First-principles data

According to r2SCAN+U, FeNbI6 (C2) has a magnetization M of 0.38 μB/atom.
According to r2SCAN, Co$_2$AlB$_2$ (No. 65) has a magnetization M of 0.00 μB/atom.
At the r2SCAN level, Co13Ge3 (Pm-3m) shows a magnetization M of 1.36 μB/atom.
According to r2SCAN, Li$_3$Co$_2$RuO$_6$ (No. 12) has a magnetization M of 0.00 μB/atom.
According to r2SCAN+rVV10, Tl8Sm7InSe16 (R-3m) (remark: 4f moments left out) has a magnetization M of 0.00 μB/atom.
At the r2SCAN+rVV10 level, ordered In$_{0.5}$Ga$_{0.5}$Se$_{0.5}$S$_{0.5}$ (No. 187) shows a magnetization M of 0.00 μB/atom.
According to r2SCAN, Cs$_3$Mo$_6$Se$_7$ (No. 38) has a magnetization M of 0.04 μB/atom.
At the PBE level, ZrI$_4$ (No. 10) shows a magnetization M of 0.00 μB/atom.
According to PBEsol, Hf$_5$Al$_3$ (No. 140) has a magnetization M of 0.00 μB/atom.
According to r2SCAN+rVV10, Ra$_2$BiO$_3$I (No. 11) has a magnetization M of 0.00 μB/atom.
At the r2SCAN level, Ca$_5$MgB$_2$N$_6$ (No. 65) shows a magnetization M of 0.00 μB/atom.
According to r2SCAN, TlAs (No. 11) has a magnetization M of 0.00 μB/atom.
At the r2SCAN+U level, Mn$_2$Fe$_3$VO$_8$ (No. 166) shows a magnetization M of 0.21 μB/atom.
According to r2SCAN, CsLiS (P4/nmm) has a magnetization M of 0.00 μB/atom.
At the r2SCAN+U level, NiTeF6 (R-3) shows a magnetization M of 0.00 μB/atom.
At the HSE06 level, MgBeCl4 (Cmcm) shows a magnetization M of 0.00 μB/atom.
According to PBE, CoSnF$_6$ (No. 148) has a magnetization M of 0.00 μB/atom.
At the r2SCAN+U level, Mn(PO$_4$)F (No. 2) shows a magnetization M of 0.43 μB/atom.
At the PBE level, Rh$_2$HfSi (No. 194) shows a magnetization M of 0.00 μB/atom.
According to r2SCAN, Ba$_2$BeTiO$_5$ (No. 44) has a magnetization M of 0.00 μB/atom.
At the r2SCAN level, YIn$_2$ (No. 191) shows a magnetization M of 0.00 μB/atom.
According to r2SCAN+rVV10, Na$_2$CdSnO$_4$ (No. 31) has a magnetization M of 0.00 μB/atom.
According to r2SCAN, Pr2ThAl4 (Immm) (remark: 4f moments left out) has a magnetization M of 0.15 μB/atom.
According to PBEsol, Sc$_2$Cd$_6$SnC (No. 160) has a magnetization M of 0.00 μB/atom.